| compound | symmetry | method | result |
|---|---|---|---|
| Si17N21 | C2/m | DFT-r2SCAN | minimum interband spacing to the next-higher band over near-edge electron states 0.16 eV; minimum VB1–VB2 splitting over states near the VBM 0.00 eV; absolute CBM offset between spin channels 0.00 eV; splitting between the spin-up and spin-down valence band maxima 0.00 eV |
| CdO | P4₂/mnm | a calculation of effective masses (r2SCAN on HSE06's structure, without spin-orbit coupling) | minimum interband spacing to the next-higher band over near-edge electron states 4.18 eV |